Simulation summary

Hf2ZrRh intermetallic [P4/mmm], +0.8% uniaxial strain along [110] by SG4 (remark: without LO-TO splitting) -> maximum zone-center phonon frequency (no LO-TO splitting) 188 cm⁻¹
yttrium scandium oxide (YSc3O6) [Ia-3], (111)-oriented surface by r2SCAN -> specific surface energy 1.1 J m⁻²
thulium silver telluride (TmAgTe2) [P-3m1] by r²SCAN+rVV10 -> number of 4d electrons per silver atom in filled states 9.9, occupied Ag 4d band center relative to the valence band maximum -4.15 eV, number of 5d electrons per thulium atom in filled states 2.0, number of 5s electrons per tellurium atom in filled states 1.7, occupied Te 5s band center relative to the valence band maximum -11.21 eV, number of 5p electrons per tellurium atom in filled states 4.6
strontium platinum silicide (SrPtSi2) [R-3m] by r2SCAN -> density of electronic states at ε_F 0.27 per eV per atom
Sr2IrO3 [Immm] by r2SCAN -> enthalpy of formation -2.2 eV per atom
CrF4Sb [Pmn2_1] by r²SCAN+U -> c-axis hole effective mass 0.97 m0, hole effective mass along [010] 1.4 m0, a-axis hole effective mass 7.4 m0
wurtzite BeSe [P6_3mc], Al atom occupying a Be lattice site by r²SCAN with HSE06 band edges -> no. of unpaired electrons for defect charge +1 0.00, no. of unpaired electrons for defect charge 0 1, no. of unpaired electrons for defect charge -1 0.00
Fm-3m Li2O(111) on C2/c Nb2O5(100) by r²SCAN+rVV10 with HSE06 band edges -> E_v(Li2O) - E_v(Nb2O5) 0.664 eV, E_c(Li2O) - E_c(Nb2O5) 3.22 eV